Q: What does MACE-MPA-0 (machine-learned potential) give for Pb2ScBiO6 in R-3, No. 148?
A: The unit cell volume (hexagonal axes, 30 atoms) is 439.4 Å³.

Q: What does DFT-PBEsol give for ScAl3O6 in Pm, No. 6?
A: The unit cell volume (10 atoms) is 146.1 Å³ and the volume per atom is 14.61 Å³.

Task: estimate the DFT-PBEsol result for Ir2RhSe8 in P-1, No. 2.
Answer: unit cell volume (Z = 1) 210.7 Å³

Task: estimate the DFT-r2SCAN result for SrTiPb2O6 in P4mm, No. 99.
Answer: unit cell volume (10 atoms) 141.6 Å³

Task: estimate the MACE-MPA-0 (machine-learned potential) result for Ba2PbO4 in Pbam.
Answer: unit cell volume 259.6 Å³ and number of atoms in the cell 14

Q: What does DFT-HSE06 give for CdTlSbTe in R3m, No. 160?
A: The unit cell volume (hexagonal axes, 12 atoms) is 436.7 Å³.

Q: What does DFT (LDA) give for CaIn2Se4 in I422, No. 97?
A: The unit cell volume is 360.0 Å³, the number of formula units Z is 2 and the volume per atom is 25.71 Å³.

Task: estimate the r²SCAN+rVV10 result for SrGe2S2 in P-3m1, No. 164.
Answer: unit cell volume 131.1 Å³, number of formula units Z 1 and volume per atom 26.21 Å³

Q: What does DFT-r2SCAN give for La2Rh4Bi3 in Cmce, No. 64?
A: The unit cell volume is 794.5 Å³, the number of formula units Z is 4 and the volume per atom is 22.07 Å³.

Task: estimate the PET-MAD-S 1.6+D3(BJ) (machine-learned potential) result for Ba2LaNbO6 in C2/m, No. 12.
Answer: unit cell volume (Z = 2) 320.1 Å³

Q: What does DFT-r2SCAN give for KGe in I41/acd?
A: The unit cell volume (Z = 32) is 2001 Å³.

Q: What does DFT-PBEsol give for Sb2S3 in R-3c (remark: doubtful: it relaxed to a cell whose proportions differ from the given one's by over 8%)?
A: The unit cell volume (hexagonal axes, 30 atoms) is 779.7 Å³ and the volume per atom is 25.99 Å³.

Q: What does TM give for TaNb2N3 in R32?
A: The unit cell volume (hexagonal axes, 18 atoms) is 194.5 Å³.

Task: estimate the DFT-PBEsol result for Sr4BaTe5 in I4/mmm, No. 139.
Answer: unit cell volume (20 atoms) 746.1 Å³

Task: estimate the DFT-PBEsol result for Ag2CuSn in P21/m, No. 11.
Answer: unit cell volume (8 atoms) 134.3 Å³

Q: What does HSE03 give for tellurium (Te) in P3121, No. 152?
A: The unit cell volume is 107.3 Å³ and the number of atoms in the cell is 3.

Q: What does MACE-MPA-0 (machine-learned potential) give for La3FeAl2O9 in P4/mmm, No. 123?
A: The unit cell volume (Z = 1) is 172.1 Å³.

Q: What does SCAN+rVV10 give for Rh2MgIn in P4/mmm?
A: The unit cell volume is 60.99 Å³ and the number of atoms in the cell is 4.

Task: estimate the DFT-r2SCAN result for Pd3PtAl3Ge in R3.
Answer: unit cell volume (hexagonal axes) 350.2 Å³ and number of atoms in the cell 24

Q: What does DFT-PBEsol give for LaRhGe3 in I4mm, No. 107?
A: The unit cell volume is 194.3 Å³ and the number of formula units Z is 2.

Task: estimate the r²SCAN+rVV10 result for Cs2Nb3O5F7 in C2/c, No. 15.
Answer: unit cell volume (Z = 4) 1155 Å³ and volume per atom 16.98 Å³

Q: What does rev-vdW-DF2 give for MgPo2 in P42/mnm, No. 136?
A: The unit cell volume (6 atoms) is 207.2 Å³.

Q: What does rigid-ion Morse (force field) give for beta-cristobalite silica in I-42d, No. 122 (remark: doubtful)?
A: The unit cell volume is 204.1 Å³, the number of atoms in the cell is 12 and the volume per atom is 17.01 Å³.

Q: What does PET-OMat-S (machine-learned potential) give for sodium tetraiodoaluminate (NaAlI4) in I-4, No. 82?
A: The unit cell volume (12 atoms) is 613.0 Å³.

Q: What does DFT (LDA) give for NaIrTe2 in P63/mmc, No. 194?
A: The unit cell volume is 200.2 Å³, the number of formula units Z is 2 and the volume per atom is 25.02 Å³.

Q: What does DFT-r2SCAN give for Ge2ZrTiO6 in Pm, No. 6?
A: The unit cell volume is 133.6 Å³ and the number of formula units Z is 1.

Q: What does HSEsol give for InAl4N2Sb3 in R3m, No. 160?
A: The unit cell volume (hexagonal axes, Z = 3) is 642.6 Å³.

Q: What does r²SCAN+rVV10 give for Rb2CuCoBr6 in I4/mmm, No. 139?
A: The unit cell volume (20 atoms) is 553.2 Å³.

Task: estimate the r²SCAN+rVV10 result for Tl9SbTe3S3 in P1, No. 1.
Answer: unit cell volume (16 atoms) 489.9 Å³

Q: What does r²SCAN+rVV10 give for SrIrCd2 in Cm, No. 8?
A: The unit cell volume (8 atoms) is 200.9 Å³.

Q: What does DFT-r2SCAN give for ZrWMoN2 in Cc, No. 9?
A: The unit cell volume is 244.6 Å³ and the number of formula units Z is 4.

Task: estimate the DFT-PBEsol result for SnGe2Pb2 in Imm2, No. 44.
Answer: unit cell volume 643.1 Å³ and number of formula units Z 4